DFT results

Within DFT-r2SCAN, Hf3NbO8 [P-4m2] is found to have a volume of the unit cell of 130.1 Å³, a number of formula units Z of 1 and a volume per atom of 10.84 Å³. Y4Rh2Pd [I-42d] was studied in DFT-r2SCAN, where its volume of the unit cell (28 atoms) equals 644.8 Å³. Within DFT-r2SCAN, TiAuIn2 [P4/mmm] is found to have a volume of the unit cell of 76.72 Å³ and a number of formula units Z of 1. Within r²SCAN+rVV10, Cr2RuS5 [C2/c] is found to have a volume of the unit cell (32 atoms) of 514.6 Å³. Within DFT (LDA), Cd2LaZn3 [P6/mmm] is found to have a volume of the unit cell of 114.4 Å³ and a number of atoms in the cell of 6. Within bond-order (force field), CdZnTe2 [Pmc2_1] is found to have a volume of the unit cell of 244.5 Å³ and a number of formula units Z of 2. Within DFT (LDA), body-centered cubic Ta is found to have a volume of the unit cell of 34.40 Å³, a number of atoms in the cell of 2 and a volume per atom of 17.20 Å³. GaAlSb2 [I-42d] was studied in DFT-PBEsol, where its volume of the unit cell equals 463.6 Å³ and its number of formula units Z equals 4. Within r²SCANh, SrBe(CN2)2 [Ccce] is found to have a volume of the unit cell of 365.1 Å³, a number of formula units Z of 4 and a volume per atom of 11.41 Å³. Within vdW-DF-cx, MoSn2 [P6222] is found to have a volume of the unit cell (Z = 6) of 368.5 Å³ and a volume per atom of 20.47 Å³. Within DFT-r2SCAN, Li2Zn3P2H2 [P42/nmc] is found to have a volume of the unit cell (18 atoms) of 287.3 Å³. Within rev-vdW-DF2, Sc2GaC [P6_3/mmc] is found to have a volume of the unit cell (8 atoms) of 136.8 Å³. Ag2HfTiO5 [P1] was studied in DFT-r2SCAN, where its volume of the unit cell (Z = 8) equals 961.9 Å³. ordered Si0.5Sn0.5 [R-3m] was studied in GFN1-xTB (tight binding), where its volume of the unit cell (hexagonal axes, 12 atoms) equals 317.6 Å³ and its volume per atom equals 26.46 Å³. Within PET-OMat-S (machine-learned potential), TiTaAl [P6_3/mmc] is found to have a volume of the unit cell of 100.4 Å³ and a number of formula units Z of 2. InAl2AsSb2 [Cm] was studied in DFT-r2SCAN, where its volume of the unit cell (Z = 2) equals 346.1 Å³. NaBiHf2O6 [R3] was studied in DFT-PBEsol, where its volume of the unit cell (hexagonal axes, Z = 3) equals 399.0 Å³. Within DFT-r2SCAN, Ti5Sn [Cmmm] is found to have a volume of the unit cell (12 atoms) of 215.4 Å³. β-Fe2O(PO4) [I4_1/amd] was studied in r²SCAN+rVV10, where its volume of the unit cell equals 354.6 Å³ and its number of formula units Z equals 4. K2CuF6 [I4/mmm] was studied in DFT-r2SCAN, where its volume of the unit cell (18 atoms) equals 262.8 Å³. UHg2 [P6/mmm] was studied in HISS, where its volume of the unit cell (Z = 1) equals 69.24 Å³. SrPdMnGe2 [I-4m2] was studied in DFT-PBEsol, where its volume of the unit cell (Z = 2) equals 190.6 Å³. Within DFT-PBEsol, LaPd2Ga [R-3m] is found to have a volume of the unit cell (hexagonal axes, Z = 3) of 240.6 Å³ and a volume per atom of 20.05 Å³. Within DFT-r2SCAN, RbCdTl2P3 [P4_2/mmc] is found to have a volume of the unit cell (Z = 2) of 411.3 Å³ and a volume per atom of 29.38 Å³. SbInSe2Te [R3m] was studied in DFT (LDA), where its volume of the unit cell (hexagonal axes) equals 402.4 Å³ and its number of formula units Z equals 3. CO2 [C2/c] was studied in DFT-PBEsol, where its volume of the unit cell (24 atoms) equals 185.1 Å³. SbGaNAs [R3m] was studied in DFT (LDA), where its volume of the unit cell (hexagonal axes) equals 227.8 Å³ and its number of atoms in the cell equals 12. Mg2SeTe [I-42d] was studied in DFT (LDA), where its volume of the unit cell equals 456.4 Å³ and its number of formula units Z equals 4. Pd2InGa [P4/mmm] was studied in LAK, where its volume of the unit cell equals 68.72 Å³, its number of formula units Z equals 1 and its volume per atom equals 17.18 Å³. Hf2GeSiO8 [I-4] was studied in SevenNet-l3i5+D3(BJ) (machine-learned potential), where its volume of the unit cell equals 241.5 Å³ and its number of formula units Z equals 2. LiGdSiO4 [Pnma] was studied in PBE+U, where its volume of the unit cell (Z = 4) equals 354.2 Å³. Cd2ZnSSe2 [Cmc2_1] was studied in DFT-PBEsol, where its volume of the unit cell equals 597.6 Å³ and its number of atoms in the cell equals 24.